Crystal & Symmetry & Functional & Result \\
\hline
Zr4RhAs (zirconium rhodium arsenide) & No. 97 & DFT (r2SCAN) & unit-cell volume (Z = 2) 236.5 Å³ \\
Ba2Ag4Zn3Al intermetallic & No. 115 & DFT (r2SCAN) & unit cell volume (Z = 1) 233.4 Å³ \\
NiAgGe2 (nickel silver germanide) & No. 11 & hybrid DFT (HSE06) & conventional cell volume (Z = 2) 127.5 Å³ \\
Ta3TiCN3 & No. 6 & DFT (PBEsol) & conventional cell volume 84.33 Å³; number of atoms in the cell 8; volume per atom 10.54 Å³ \\
LiPbI3 (lithium lead iodide) & No. 147 & DFT (r2SCAN) & volume of the unit cell (Z = 4) 765.2 Å³ \\
Mg6PdZn intermetallic & No. 139 & DFT (r2SCAN) & cell volume (Z = 2) 308.5 Å³; volume per atom 19.28 Å³ \\
MgCd2Zn2Te5 (magnesium cadmium zinc telluride) & No. 119 & HISS & unit cell volume 638.0 Å³; number of formula units Z 2; volume per atom 31.90 Å³ \\
Ca3Mg5Si4 (calcium magnesium silicide) & No. 6 & DFT (r2SCAN) & cell volume (12 atoms) 262.8 Å³ \\
Hg3Zn4S7 (mercury zinc sulfide) & No. 119 & DFT (r2SCAN) & volume of the unit cell (28 atoms) 619.3 Å³; volume per atom 22.12 Å³ \\
SbBO3 & P21/c & r²SCAN+rVV10 & cell volume V (Z = 4) 260.6 Å³ \\
Ru3Ni intermetallic & No. 187 & SevenNet-0 (machine-learned potential) & cell volume (Z = 1) 51.50 Å³ \\
BaIrRhO6 (barium iridium rhodium oxide) & No. 163 & MACE-MPA-0 (machine-learned potential) & cell volume (Z = 2) 283.9 Å³ \\
β-magnesium arsenide & - & DFT (r2SCAN) & volume of the conventional unit cell 105.9 Å³; number of atoms in the cell 5 \\
Ti4Ge2SnPb & No. 10 & hybrid DFT (HSE06) & unit cell volume 155.1 Å³; number of atoms in the cell 8; volume per atom 19.38 Å³ \\
ordered InP0.25As0.75 & No. 38 & r²SCAN+rVV10 & cell volume V 439.0 Å³; number of atoms in the cell 16 \\
CuIn2AsTe2 & No. 9 & r²SCAN+rVV10 & volume of the conventional unit cell (Z = 4) 703.9 Å³ \\